Crystal & Symmetry & Functional & Result \\
\hline
EuO & Fm-3m & r²SCAN & average QTAIM atomic volume of Eu 17.9 Å³; average QTAIM atomic volume of O 14.2 Å³ \\
tetragonal Pt12Y3Zn & P4/mmm & r²SCAN & average QTAIM atomic volume of Y 12.1 Å³; average QTAIM atomic volume of Pt 18.3 Å³; average QTAIM atomic volume of Zn 10.0 Å³ \\
orthorhombic C2Lu2Re & Pnma & r²SCAN & average QTAIM atomic volume of Lu 13.8 Å³; average QTAIM atomic volume of Re 21.7 Å³; average QTAIM atomic volume of C 13.7 Å³ \\
orthorhombic Al4MnSr & Pmma & r²SCAN & average QTAIM atomic volume of Sr 19.5 Å³; average QTAIM atomic volume of Mn 27.6 Å³; average QTAIM atomic volume of Al 17.9 Å³ \\
LiCaI3 & P21/m & r2SCAN+rVV10 & average QTAIM atomic volume of Li 4.2 Å³; average QTAIM atomic volume of Ca 14.6 Å³; average QTAIM atomic volume of I 55.0 Å³ \\
hexagonal B4BaRh6 & P6/mmm & r²SCAN & average QTAIM atomic volume of Ba 22.6 Å³; average QTAIM atomic volume of Rh 17.5 Å³; average QTAIM atomic volume of B 7.7 Å³ \\
monoclinic CuGaZn5 & C2/c & r²SCAN & average QTAIM atomic volume of Cu 13.5 Å³; average QTAIM atomic volume of Zn 14.8 Å³; average QTAIM atomic volume of Ga 18.2 Å³ \\
triclinic Ag2BaSSe3Ti & P1 & r2SCAN+rVV10 & average QTAIM atomic volume of Ag 21.4 Å³; average QTAIM atomic volume of Ba 27.8 Å³; average QTAIM atomic volume of Ti 10.7 Å³; average QTAIM atomic volume of Se 32.7 Å³; average QTAIM atomic volume of S 28.6 Å³ \\
monoclinic O6PdSr2Ti & P2_1/c & r²SCAN & average QTAIM atomic volume of Sr 15.3 Å³; average QTAIM atomic volume of Pd 10.4 Å³; average QTAIM atomic volume of Ti 6.7 Å³; average QTAIM atomic volume of O 12.0 Å³ \\
hexagonal Ag6Ba2Ca & P6/mmm & r²SCAN & average QTAIM atomic volume of Ba 27.6 Å³; average QTAIM atomic volume of Ca 16.8 Å³; average QTAIM atomic volume of Ag 29.6 Å³ \\
Ba2CaPt4In3 & P-4m2 & r²SCAN & average QTAIM atomic volume of Ba 27.0 Å³; average QTAIM atomic volume of Ca 14.0 Å³; average QTAIM atomic volume of Pt 30.3 Å³; average QTAIM atomic volume of In 21.5 Å³ \\
tetragonal CuO4Rh2 & I4_1/amd & r²SCAN & average QTAIM atomic volume of Cu 11.8 Å³; average QTAIM atomic volume of Rh 11.4 Å³; average QTAIM atomic volume of O 10.4 Å³ \\